First-principles data

r2SCAN shifted to the HSE06 gap predicts that tetragonal strontium titanium trioxide (No. 140) has an onset of direct absorption at 1 per μm of 3.72 eV, a computed onset above band gap of 0.34 eV, an onset of direct absorption at 10 per μm of 4.04 eV, a direct absorption at 589 nm of 0.00 per μm and an efficiency of an ideal solar cell 0.5 μm thick by direct absorption of 0.6 %.
r2SCAN meta-GGA predicts that Sr2Pd4AuAs3 (P-4m2) has a states at Fermi level with spin-orbit coupling of 0.44 per eV per atom.
r2SCAN meta-GGA gives SrAg2Si2 (No. 139) an elastic constant (C11) of 137 GPa, an elastic constant (C12) of 34.0 GPa, an elastic constant (C13) of 54.8 GPa, an elastic constant (C33) of 142 GPa, an elastic constant (C44) of 53.9 GPa and an elastic constant (C66) of 37.2 GPa.
HSE06 hybrid DFT predicts that S at the O position in FrHO (No. 36) (8.33% S) has a computed widest gap near the Fermi level of 2.929 eV and a computed gap between filled and empty levels of 2.929 eV.
r2SCAN meta-GGA gives Eu2CdTl (No. 225) a mean Bader charge (Eu) of 1.16 e, a mean Bader charge (Cd) of -0.97 e and a mean Bader charge (Tl) of -1.36 e.
r2SCAN meta-GGA predicts that the (101) surface of Nb4GaGe (P4/mcc) (6.0 Å film) has a density of states within about 0.2 eV of the Fermi level of 0.776 states/eV per atom.
DFT (PBEsol) predicts that the Ba4PtP(001) surface (No. 15) (6.3 Å film) has a surface energy of 0.3 J/m².
r2SCAN meta-GGA predicts that YCuSc4S8 (No. 160) (remark: signs depend on the cell's orientation) has a piezoelectric stress coefficient (e15) of -0.10 C/m², a piezoelectric stress coefficient (e22) of 0.04 C/m², a piezoelectric stress coefficient (e31) of 0.00 C/m² and a piezoelectric stress coefficient (e33) of 0.00 C/m².
r2SCAN+rVV10 predicts that Rb3Sc3PaTe8 (No. 166) has an energy of formation of -1.4 eV per atom.
r2SCAN+rVV10 gives NaTl2PS4 (No. 121) a nearest neighbours (P–S) of 2.06 Å, a nearest neighbours (Na–S) of 2.75 Å and a nearest neighbours (Tl–S) of 3.13 Å.
r2SCAN+rVV10 with HSE06 band edges predicts that an interstitial H atom in InAlTe3 (No. 9) (in the growth that favours it most) has a formation energy with Fermi level at valence band top (charge +1) of 0.62 eV, a formation energy with Fermi level at valence band top (charge -1) of 2.23 eV, a formation energy with Fermi level at valence band top (charge -2) of 4.40 eV and a formation energy with Fermi level at valence band top (charge -3) of 5.94 eV.
HSE06 hybrid DFT predicts that Bi in place of N at the interface of In0.25Ga0.75N on GaN(0001) (2.85×10¹⁴ per cm²) has an energy relative to the main interface site (in place of N, in the interior of GaN) of 0.66 eV, an energy relative to the main interface site (in place of N, in the first atomic layer of In0.25Ga0.75N) of 0.00 eV and an energy relative to the main interface site (in place of N, in the interior of In0.25Ga0.75N) of 0.07 eV.
r2SCAN meta-GGA gives Rh3Zn2Ge2 (No. 166) an interband ε2 (0.5 eV) of 59, an interband ε2 (0.75 eV) of 25, an interband ε2 (1 eV) of 15, an interband ε2 (1.25 eV) of 12, an interband ε2 (1.5 eV) of 21 and an interband ε2 (2 eV) of 20.
r2SCAN meta-GGA predicts that MgAg5 (No. 189) has a nearest neighbours (Ag–Ag) of 2.91 Å and a nearest neighbours (Mg–Ag) of 2.91 Å.
r2SCAN meta-GGA gives Rh6In3Sn2B2 (No. 189) a resistivity times mean free path along worst axis of 29.5 ×10⁻¹⁶ Ω m².
HSE06 hybrid DFT gives AgCoB (No. 129) (on the lattice of MgCoB) a computed band gap of 0.0 eV.
r2SCAN meta-GGA predicts that Na3LiP2O7 (C2221) has a strongest infrared line of 1105 cm-1, a strongest infrared line's intensity of 988 km/mol, a total infrared intensity of 6130 km/mol and a highest polar longitudinal frequency of 1199 cm-1.
r2SCAN+U and HSE06 predicts that Sc2VMoO6 (No. 146) has an electronic permittivity of 5.08, an ionic permittivity of 10.2, a refractive index of 2.25, a birefringence of 0.029, a reflectance below the gap of 0.148 and an electronic polarisability of 15.7 Å³ per formula unit.
B1WC predicts that CsLi2Au3Br6 (No. 12) has a computed band gap of 3.7 eV.
r2SCAN meta-GGA gives Rh4PtB2 (No. 46) a plasma frequency of 3.49 eV, a rms Fermi velocity of 2.38 ×10⁵ m/s, a resistivity times mean free path of 10.9 ×10⁻¹⁶ Ω m², a lowest plasma frequency of 2.91 eV, a highest plasma frequency of 4.09 eV and a resistivity times mean free path along best axis of 8.66 ×10⁻¹⁶ Ω m².
r2SCAN meta-GGA predicts that Sr3WN4 (No. 31) (remark: signs depend on the cell's orientation) has a second-harmonic coefficient (d33) of -10.1 pm/V, a second-harmonic coefficient (d31) of 5.90 pm/V and a second-harmonic coefficient (d32) of 5.62 pm/V.
r2SCAN+rVV10 predicts that C14H13NO5 (P-1) has an energy above hull of 333 meV/atom, a cohesive energy of 4.97 eV/atom and a density of 1.53 g/cm³.
r2SCAN+rVV10 predicts that TmAgTe2 (No. 164) has a vibrational free energy (50 K) of 15 meV/atom, a vibrational free energy (100 K) of 6 meV/atom, a vibrational free energy (200 K) of -26 meV/atom, a vibrational free energy (298 K) of -71 meV/atom, a vibrational free energy (600 K) of -252 meV/atom and a vibrational free energy (1000 K) of -553 meV/atom.
r2SCAN+rVV10 gives C4H16N2O8S2Zn (No. 12) a bulk modulus of 20 GPa.
r2SCAN meta-GGA predicts that Sc4HgS2 (Cmcm) has an energy of formation of -1.4 eV per atom.
r2SCAN+rVV10 gives MgI2 (magnesium diiodide) (No. 166) a field gradient Vzz (Mg) of 0.00 ×10²¹ V/m², a field gradient Vzz (I) of -4.48 ×10²¹ V/m², a field gradient's asymmetry (I) of 0.00, a quadrupole coupling size (I) of 74.5 MHz and a highest NQR line (I) of 22.4 MHz.
r2SCAN meta-GGA predicts that Ba2ScO4 (No. 139) has an energy of formation of -3.0 eV per atom.
HISS gives HfAgZnIn (No. 99) a lowest optical phonon at the zone centre (negative if imaginary) of 81.50 cm⁻¹.
r2SCAN meta-GGA gives K2Ta3WO12 (No. 166) a field gradient Vzz (K) of 0.18 ×10²¹ V/m², a field gradient's asymmetry (K) of 0.00, a quadrupole coupling size (K) of 0.263 MHz, a highest NQR line (K) of 0.131 MHz, a field gradient Vzz (Ta) of 6.53 ×10²¹ V/m² and a field gradient's asymmetry (Ta) of 0.16.
r2SCAN+SOC gives K3InP2 (No. 72) a valence spin splitting of 0.00 meV, a valence spin splitting coefficient α of 0.00 eV Å, a conduction spin splitting of 0.00 meV and a conduction spin splitting coefficient α of 0.00 eV Å.
r2SCAN+SOC predicts that VCo3 (P63/mmc) has a magnetic anisotropy constant of -0.15 MJ/m³, a magnetic anisotropy energy of -0.0099 meV per magnetic atom and a spin magnetisation of 0.50 T.
r2SCAN+rVV10 gives NaTlGaBr3 (No. 11) a computed least direct gap of 1.89 eV and a computed band gap with spin-orbit coupling of 1.76 eV.